DFT results

Task: estimate the r2SCAN meta-GGA result for the (10-11) surface of Ba4RhO6 [R-3c] (ending in O over 2 Ba, from the bulk band edges).
Answer: surface ionization energy 2.2 eV

Task: estimate the HISS result for the (010) surface of MgZnTe2 [Pna21] (13.3 Å film).
Answer: surface ionization energy 6.4 eV

Q: What does r2SCAN meta-GGA give for anti-bixbyite Mg3N2 (111) (terminated by 3 Mg, with 3 Mg and 6 Mg beneath, from the bulk band edges)?
A: The surface ionization energy is 3.7 eV.

Task: estimate the r2SCAN meta-GGA result for SrTa2O6 (10-1) [C2/m] (O-terminated, with O and Ta beneath, from the bulk band edges).
Answer: surface ionization energy 7.3 eV

Task: estimate the HSE06 hybrid DFT result for AgGaSeS (110) [Cc] (Ag-terminated, with Se beneath, from the bulk band edges).
Answer: surface ionization energy 6.1 eV

Task: estimate the r2SCAN meta-GGA result for tetragonal SiS2 (112) (terminated by a half layer of S, with S and Si beneath, from the bulk band edges).
Answer: surface ionization energy 7.0 eV

Task: estimate the DFT (PBEsol) result for NaLuPo2 (11-20) [R-3m] (film thickness 8.8 Å).
Answer: surface ionization energy 4.7 eV

Q: What does HSE06 hybrid DFT give for the (001) surface of Sr3Fe2O8 [C2/m] (ending in Sr over 2 O, from the bulk band edges)?
A: The surface ionization energy is 4.3 eV.

Task: estimate the HSE06 hybrid DFT result for BiAlO4 (331) [Cmmm] (O-terminated, with BiAlO2 beneath, from the bulk band edges).
Answer: surface ionization energy 8.7 eV

Q: What does r2SCAN meta-GGA give for Na4CuTeO6 (010) [P2/c]?
A: The surface ionization energy is 3.4 eV.

Task: estimate the HSE06 hybrid DFT result for high-pressure delta-V2O5 (001) (O-terminated, with O beneath, from the bulk band edges).
Answer: surface ionization energy 8.6 eV

Task: estimate the HSE06 hybrid DFT result for the (10-13) facet of strontium hexaaluminate (SrAl12O19) (terminated by a half layer of O, with SrAl, O, Al, 2 O, 2 Al (out of 3 Al) and Al2O2 beneath, from the bulk band edges).
Answer: surface ionization energy 6.8 eV

Q: What does r2SCAN meta-GGA give for ordered Sc0.125Al0.875N (021) [Cm] (Al4N3-terminated, with N beneath, from the bulk band edges)?
A: The surface ionization energy is 6.4 eV.

Q: What does r2SCAN meta-GGA give for K2SnCl4·H2O (001) [Pnma] (terminated by 2 Cl, with 2 K beneath, from the bulk band edges)?
A: The surface ionization energy is 6.1 eV.

Q: What does HSE06 hybrid DFT give for the (11-20) surface of MgMnGa2O6 [R3] (ending in O over O and O, from the bulk band edges)?
A: The surface ionization energy is 8.2 eV.

Task: estimate the rev-vdW-DF2 result for BaAsF (010) [C2/m] (film thickness 6.7 Å).
Answer: surface ionization energy 2.8 eV